PBEsol run on AgCaO2 (No. 67) finished: unit-cell volume = 209.4 Å³, number of atoms in the cell = 16
PBEsol run on InAl3P2Sb2 (Cm) finished: conventional cell volume = 409.1 Å³, number of atoms in the cell = 16
PBEsol run on IrLiSbSc (No. 216) finished: unit cell volume (16 atoms) = 259.2 Å³
r2SCAN run on Sr4Ca2SnGeS8 (C2/m) finished: volume of the unit cell (32 atoms) = 810.7 Å³
LDA run on ordered InSe0.5S0.5 (No. 160) finished: unit cell volume (hexagonal axes) = 320.5 Å³, number of atoms in the cell = 12, volume per atom = 26.71 Å³
PBE run on Ge2Ni2Y (No. 139) finished: unit cell volume = 162.9 Å³, number of formula units Z = 2
r2SCAN run on BrILi5N (No. 44) finished: conventional cell volume = 300.5 Å³, number of atoms in the cell = 16
r2SCAN run on Fe2GeMnN (No. 140) (remark: not the ground state; doubtful) finished: unit cell volume (20 atoms) = 234.7 Å³
SCAN+rVV10 run on barium monoaluminate (No. 40) finished: unit cell volume (Z = 4) = 410.7 Å³
r2SCAN run on CePuPt2As2 (P-3m1) finished: unit cell volume = 128.8 Å³, number of formula units Z = 1
r²SCAN+rVV10 run on Sr6Bi3Sb (P21/c) finished: unit-cell volume (Z = 2) = 850.4 Å³
HSE06 run on CMgScSnTi (No. 47) finished: cell volume V (Z = 1) = 83.44 Å³
r2SCAN run on FeLi2N2 (No. 72) finished: conventional cell volume = 202.2 Å³, number of formula units Z = 4
LDA run on Al4IrNiRu2 (No. 166) finished: unit cell volume (hexagonal axes) = 302.2 Å³, number of atoms in the cell = 24, volume per atom = 12.59 Å³
r²SCAN+SOC run on TaZn5 (No. 189) finished: unit-cell volume = 87.58 Å³, number of atoms in the cell = 6
r²SCAN+rVV10 run on CuC5 (P-3m1) finished: conventional cell volume (Z = 12) = 662.4 Å³, volume per atom = 9.200 Å³
PBEsol run on wurtzite cuprous chloride finished: volume of the unit cell = 73.89 Å³, number of atoms in the cell = 4, volume per atom = 18.47 Å³
r2SCAN run on CaFeP2Rh (No. 22) finished: unit-cell volume = 298.9 Å³, number of formula units Z = 4
LDA run on AsPTe3 (No. 8) finished: cell volume V = 531.9 Å³, number of formula units Z = 4
optB86b-vdW run on 1T-platinum(IV) sulfide finished: cell volume = 54.84 Å³, number of atoms in the cell = 3
r²SCAN+rVV10 run on lithium orthothiosilicate (No. 62) finished: volume of the conventional unit cell = 642.6 Å³, number of atoms in the cell = 36
MACE-MPA-0+D3(BJ) (machine-learned potential) run on ScGaO3 (R-3) finished: cell volume V (hexagonal axes) = 324.4 Å³, number of atoms in the cell = 30
PET-MAD-S 1.6+D3(BJ) (machine-learned potential) run on Ac2S2Te (No. 164) finished: conventional cell volume (5 atoms) = 161.3 Å³
PBEsol run on CuMgSe4Zn2 (No. 121) finished: unit cell volume = 361.7 Å³, number of formula units Z = 2
HSE06 run on HfTi2 (No. 187) finished: cell volume V (Z = 1) = 56.21 Å³
PBE run on austenite (elemental iron) (remark: not the ground state) finished: volume of the unit cell (4 atoms) = 42.13 Å³
optB88-vdW run on diphosphorus trisulfide (No. 31) finished: cell volume V = 247.1 Å³, number of formula units Z = 2, volume per atom = 24.71 Å³
MACE-MPA-0 (machine-learned potential) run on Cd3HgS2Te2 (No. 156) finished: cell volume = 252.6 Å³, number of atoms in the cell = 8, volume per atom = 31.58 Å³
r2SCAN run on BeCd2SeTe2 (No. 119) finished: conventional cell volume (12 atoms) = 344.9 Å³
r2SCAN run on Cd2Cl3Br (P-6m2) finished: unit cell volume = 184.4 Å³, number of formula units Z = 1
r2SCAN run on In4NPSb2 (No. 160) finished: unit cell volume (hexagonal axes, 24 atoms) = 659.4 Å³
r²SCAN0+SOC run on Ag2AsO8PSr2 (No. 38) finished: conventional cell volume = 405.1 Å³, number of formula units Z = 2